Q: What Sommerfeld coefficient has been measured for V0.86W0.14O2 (R)?
A: 33 mJ/(mol K²).

Task: give the experimental result for UPt3 (normal state, zero field).
Answer: Sommerfeld coefficient 432 mJ/(mol K²)

Q: What Sommerfeld coefficient has been measured for Mo0.274Re0.253Ru0.335Pd0.051Pt0.087 (hcp)?
A: 3.01 mJ/(mol K²).

Task: give the experimental result for Sn (white).
Answer: Sommerfeld coefficient 1.82 mJ/(mol K²)

Task: give the experimental result for HfMoNbTiZr (bcc).
Answer: Sommerfeld coefficient 28.8 mJ/(mol K²)

Task: give the experimental result for NbTe2.
Answer: Sommerfeld coefficient 3 mJ/(mol K²)

Task: give the experimental result for Tl.
Answer: Sommerfeld coefficient 1.6 mJ/(mol K²)

Q: What Sommerfeld coefficient has been measured for Mo0.61C0.39 (polycrystal, eta-MoC1-x, hexagonal)?
A: 2.31 mJ/(mol K²).

Task: give the experimental result for CeAl3 (heavy fermion, low-temperature limit).
Answer: Sommerfeld coefficient 1600 mJ/(mol K²)

Task: give the experimental result for Ag (approximate).
Answer: Sommerfeld coefficient 0.628 mJ/(mol K²)

Q: What Sommerfeld coefficient has been measured for Cu1.8Mo6S8 (Chevrel phase)?
A: 54 mJ/(mol K²).

Task: give the experimental result for Mn3SbN (P4/mmm, tetragonal antiperovskite).
Answer: Sommerfeld coefficient 7.05 mJ/(mol K²)